Calculated properties

| crystal | space group | functional | result |
|---|---|---|---|
| SnGe | Imm2 | GFN1-xTB (tight binding) | unit-cell volume 453.0 Å³; number of atoms in the cell 16 |
| wurtzite ZnS | P6_3mc | RPBE+D3 | unit-cell volume (Z = 2) 78.51 Å³ |
| BaSrSSe | R3m | LC-ωPBE | unit-cell volume (hexagonal axes) 376.9 Å³; number of formula units Z 3 |
| Sc2InS | C2/m | r2SCAN | unit-cell volume (Z = 2) 167.0 Å³ |
| In4SiS4 | Cc | r2SCAN+rVV10 | unit-cell volume (Z = 4) 913.7 Å³; volume per atom 25.38 Å³ |
| double perovskite PtZnLa2O6 | - | r2SCAN | unit-cell volume (20 atoms) 252.6 Å³ |
| V2O4H | Pm | r2SCAN | unit-cell volume 62.02 Å³; number of formula units Z 1 |
| MoLuGe | P-62m | r2SCAN | unit-cell volume (9 atoms) 169.7 Å³ |